First-principles data

Th3RuTe2 in Cmcm by r2SCAN+rVV10 => density 10.63 g/cm³, formation energy ΔE_cp relative to the most competing phases 207 meV per atom, cohesive energy E_c 5.96 eV atom⁻¹, electronic density of states at the Fermi level N(E_F) 0.76 per eV per atom